We ran rVV10 on SiAsS (space group P$\bar{1}$) (uniaxially strained by +2.4% along [100]) and found that its lowest zone-centre optic mode frequency (negative when imaginary) is 100.8 1/cm.